anisotropic Eliashberg theory in r2SCAN run on hexagonal ScHf in P6̄m2 finished: superconducting temperature by anisotropic Eliashberg theory in r2SCAN = 3.1 K